## Cr2Nb3 (P4/mmm)
DFT-PBEsol results
density of states within about 0.2 eV of the Fermi level: 0.962 states/eV per atom

## AlCTaZr (P63mc), lattice fixed to that of TiTaAlC
DFT-PBEsol results
density of states within about 0.2 eV of the Fermi level: 0.287 states/eV per atom

## Ba3Ni2O5 (Immm)
DFT-r2SCAN results
density of states within about 0.2 eV of the Fermi level: 0.351 states/eV per atom
spin polarisation near the Fermi level: -59.11 %
largest spin moment on one atom: 0.497 μB

## NbPt5Zn2 (I4/mmm), (001)-plane biaxial strain: -1%
MS-PBEl results
density of states within about 0.2 eV of the Fermi level: 0.398 states/eV per atom

## AgAuS2 (C2/m), uniaxial [100] strain of +2%
PBEsol+D3 results
density of states within about 0.2 eV of the Fermi level: 0.121 states/eV per atom

## ZnNi2In (Pmm2), on the lattice of ZnPt2In
rMS-RPBEl results
density of states within about 0.2 eV of the Fermi level: 0.519 states/eV per atom
mean Fermi velocity: 5.523 10⁵ m/s

## CN2TiZr2 (P3m1), [0001]–[1-100] shear strain: +3.6%
TPSS results
density of states within about 0.2 eV of the Fermi level: 0.324 states/eV per atom

## TaW4 (I4/m)
DFT-r2SCAN results
density of states within about 0.2 eV of the Fermi level: 0.346 states/eV per atom
shear modulus (Hill average): 137.2 GPa
Young's modulus (Hill average): 356.3 GPa
elastic constant C11: 480.8 GPa
elastic constant C12: 209.1 GPa
elastic constant C13: 192.0 GPa
lab value: Ta0.2W0.8 (alloy, Im-3m): Young's modulus 321 GPa (polycrystal, powder metallurgy, read from smoothed curve)

## Ni2PdSn (P63/mmc)
LAK results
density of states within about 0.2 eV of the Fermi level: 0.642 states/eV per atom

## CaLa2NSn (P4/mmm)
LDA+SOC results
density of states within about 0.2 eV of the Fermi level: 0.492 states/eV per atom

## CGeLaMo2Si (P4mm)
HISS results
density of states within about 0.2 eV of the Fermi level: 0.259 states/eV per atom

## Ba2HgIn (Fm-3m)
DFT-HSE06 results
density of states within about 0.2 eV of the Fermi level: 0.776 states/eV per atom
mean Fermi velocity: 4.665 10⁵ m/s

## Al2C2Cr3Nb (P3m1), under biaxial strain of -3% in the (0001) plane, other dimensions fixed
PBEsol+SOC results
remark: doubtful: the average over energy may be far from the value at the Fermi level itself, and can even change the other way
density of states within about 0.2 eV of the Fermi level: 0.654 states/eV per atom

## Cr3MoNb2 (R-3m), (0001)-plane biaxial strain: -1%
DFT-HSE06 results
density of states within about 0.2 eV of the Fermi level: 0.556 states/eV per atom
energy relative to the unstrained cell: 2.952 meV/atom
mean in-plane stress, positive in tension: -3.596 GPa

## CMo2 (Pnnm)
DFT-HSE06 results
density of states within about 0.2 eV of the Fermi level: 0.457 states/eV per atom

## Co7Ti (Fm-3m)
PBEsol+SOC results
remark: doubtful
density of states within about 0.2 eV of the Fermi level: 1.273 states/eV per atom
largest spin moment on one atom: 1.656 μB
largest orbital moment on one atom, in size: 0.076 μB

## antiperovskite CEr3In (Pm-3m)
DFT-HSE06 results
remark: not the ground state
density of states within about 0.2 eV of the Fermi level: 0.075 states/eV per atom
spin polarisation near the Fermi level: 6.16 %
largest spin moment on one atom: 2.981 μB

## Ge5Pb2Sn (Pmm2)
DFT-HSE06 results
density of states within about 0.2 eV of the Fermi level: 0.089 states/eV per atom

## KTlSi (P-6m2)
PBEsol+D3(BJ) results
density of states within about 0.2 eV of the Fermi level: 0.145 states/eV per atom

## Ag2Se3 (Immm)
DFT-r2SCAN results
density of states within about 0.2 eV of the Fermi level: 0.321 states/eV per atom

## FeMn2Sn (P4/mmm), lattice fixed to that of Mn2FeGe
DFT-PBEsol results
density of states within about 0.2 eV of the Fermi level: 0.649 states/eV per atom
mean Fermi velocity: 2.926 10⁵ m/s
spin polarisation near the Fermi level: 23.20 %
largest spin moment on one atom: 1.919 μB
magnetocrystalline anisotropy (positive for an easy axis): 0.048 meV/atom
magnetocrystalline anisotropy per volume (positive for an easy axis): 0.662 MJ/m³

## CdGaNi4Ti2 (P4/mmm), lattice fixed to that of Ti2Ni4InGa
DFT-PBEsol results
density of states within about 0.2 eV of the Fermi level: 1.133 states/eV per atom

## LuNi5 (P6/mmm), uniaxial [0001] strain of +2%
DFT-PBEsol results
density of states within about 0.2 eV of the Fermi level: 1.063 states/eV per atom
spin polarisation near the Fermi level: -22.20 %
largest spin moment on one atom: 0.352 μB
energy relative to the unstrained cell: 4.566 meV/atom
uniaxial stress, positive in tension: 5.619 GPa

## Co3Cu2In (C2/m)
TM results
density of states within about 0.2 eV of the Fermi level: 0.749 states/eV per atom
spin polarisation near the Fermi level: -63.71 %
largest spin moment on one atom: 1.569 μB